Calculations on TiVGe [P-62m, #189] with SevenNet-0 (machine-learned potential) yield a volume of the conventional unit cell of 136.5 Å³ and a number of atoms in the cell of 9. With GFN1-xTB (tight binding), we obtain for Co4GeSi3 [Pmc21] (remark: doubtful: it relaxed to a cell whose proportions differ from the given one's by over 8%) a unit cell volume (16 atoms) of 203.0 Å³ and a volume per atom of 12.69 Å³. With DFT (r2SCAN), we obtain for natrochalcite (NaCu2H3S2O10) a volume of the unit cell (Z = 2) of 356.4 Å³. Calculations on MnNiCd6 [P4/mmm, #123] with DFT (PBEsol) yield a volume of the conventional unit cell of 142.1 Å³ and a number of atoms in the cell of 8. With DFT (r2SCAN), we obtain for TaCu5 [P6_322, #182] a unit cell volume of 152.4 Å³ and a number of atoms in the cell of 12. With r2SCAN+U, we obtain for YCu3GaTc3O12 [R-3] a volume of the unit cell (hexagonal axes) of 625.8 Å³, a number of atoms in the cell of 60 and a volume per atom of 10.43 Å³. With DFT (r2SCAN), we obtain for Cs3InCl6 [R-3, #148] a cell volume V (hexagonal axes, Z = 3) of 1114 Å³. With DFT (r2SCAN), we obtain for Nb24O25 [P4/mmm, #123] a cell volume V of 606.1 Å³ and a number of formula units Z of 1. With DFT (PBEsol), we obtain for Y4SnTe4 [C2/m] a unit cell volume (18 atoms) of 563.1 Å³. Calculations on delafossite CuTaN2 [R-3m, #166] with r2SCAN+rVV10 yield a volume of the unit cell (hexagonal axes) of 147.5 Å³ and a number of formula units Z of 3. Calculations on TeSe5 [C2, #5] with PET-MAD-S 1.6 (machine-learned potential) yield a volume of the conventional unit cell of 372.7 Å³ and a number of atoms in the cell of 12. Calculations on kagome metal CsTi3Bi5 with DFT (PBE) yield a volume of the conventional unit cell (Z = 1) of 292.8 Å³. Calculations on YPd7Si2 [I4/mmm] with DFT (PBEsol) yield a conventional cell volume (20 atoms) of 314.3 Å³ and a volume per atom of 15.71 Å³. Calculations on SbTe2 [P-3m1, #164] with DFT (PBEsol) yield a cell volume of 92.16 Å³ and a number of formula units Z of 1. With DFT (r2SCAN), we obtain for B2 CoAl [Pm-3m, #221] a cell volume of 22.45 Å³, a number of formula units Z of 1 and a volume per atom of 11.23 Å³. Calculations on Ga6ScAlO12 [R-3, #148] with BEEF-vdW yield a unit cell volume (hexagonal axes, Z = 3) of 630.3 Å³ and a volume per atom of 10.51 Å³.